Zr2S in P63/mmc | DFT (r2SCAN) | mean interband contribution to Im ε between 800 and 2500 nm 19.6 | mean absorption cross section per unit volume of a small sphere in water at wavelengths from 700 to 1350 nm 4.1 μm² per μm³ | mean absorption cross section per unit volume of a small sphere in water at wavelengths from 400 to 700 nm 16.6 μm² per μm³
Ti₂CN in R3̄m | DFT (r2SCAN) | mean interband contribution to Im ε between 800 and 2500 nm 4.8 | mean absorption cross section per unit volume of a small sphere in water at wavelengths from 700 to 1350 nm 14.3 μm² per μm³ | mean absorption cross section per unit volume of a small sphere in water at wavelengths from 400 to 700 nm 12.9 μm² per μm³
BaPtGe₃ in I4mm | DFT (r2SCAN) | mean interband contribution to Im ε between 800 and 2500 nm 29.1 | mean absorption cross section per unit volume of a small sphere in water at wavelengths from 700 to 1350 nm 6.0 μm² per μm³ | mean absorption cross section per unit volume of a small sphere in water at wavelengths from 400 to 700 nm 14.0 μm² per μm³
Ti₃Si₄ in Cmcm | DFT (r2SCAN) | mean interband contribution to Im ε between 800 and 2500 nm 39.0 | mean absorption cross section per unit volume of a small sphere in water at wavelengths from 700 to 1350 nm 4.8 μm² per μm³ | mean absorption cross section per unit volume of a small sphere in water at wavelengths from 400 to 700 nm 12.4 μm² per μm³